DFT results

r2SCAN run on VNiP [P-62m] finished: states at the Fermi level = 0.73 per eV per atom